Simulation summary

formula & space group & case & functional & remark & highest phonon wavenumber at q = 0 (without LO–TO splitting) [1/cm] \\
\hline
USn & I41/amd & - & MACE-MPA-0 (machine-learned potential) & without LO-TO splitting & 147 \\
η-carbide W$_{4}$Ni$_{2}$C & - & - & DFT (r2SCAN) & without LO-TO splitting & 704 \\
VNi5 & C2/m & +1% uniaxial strain along [001] & DFT (r2SCAN) & without LO-TO splitting & 283 \\
In$_{3}$AsSb$_{2}$ & P6$_{3}$mc, hexagonal & - & DFT (r2SCAN) & without LO-TO splitting & 209 \\
CaRuSi$_{2}$ & P4/mmm, tetragonal & - & SOGGA11 & without LO-TO splitting & 358 \\
Ca$_{7}$TiN$_{6}$ & Ibam, orthorhombic & - & DFT (r2SCAN) & without LO-TO splitting & 750 \\
Si$_{3}$C$_{2}$ & Cm, monoclinic & +0.8% biaxial strain in the (001) plane & DFT-PBEsol & without LO-TO splitting & 970 \\
Ge7Si3C4 & R3m & - & PET-MAD-S 1.6 (machine-learned potential) & without LO-TO splitting & 864 \\
YFe$_{2}$GeSi & I4mm, tetragonal & - & MACE-MPA-0 (machine-learned potential) & without LO-TO splitting & 319 \\
ScTi$_{2}$Al$_{4}$ & I4/mmm, tetragonal & - & PET-MAD-S 1.6 (machine-learned potential) & without LO-TO splitting & 375 \\
CdSnS$_{2}$ & Pmmm, orthorhombic & - & PET-OMat-S (machine-learned potential) & without LO-TO splitting & 232 \\
rhombohedral Ca$_{3}$SiO$_{5}$ & - & -1.2% biaxial strain in the (10-10) plane & PET-OMAD-S+D3(BJ) (machine-learned potential) & without LO-TO splitting & 975 \\
TaNbZn$_{6}$ & P4/mmm, tetragonal & - & SevenNet-l3i5 (machine-learned potential) & without LO-TO splitting & 224 \\
C20H16Cl4Cu4P4 & P-1 & - & rVV10 & without LO-TO splitting & 3099 \\
NaLi$_{2}$BiBr$_{6}$ & R$\bar{3}$, rhombohedral & - & r²SCAN+D3(BJ)-ATM & without LO-TO splitting & 258 \\
RbGeP & R3m, rhombohedral & - & DFT-PBEsol & without LO-TO splitting & 346 \\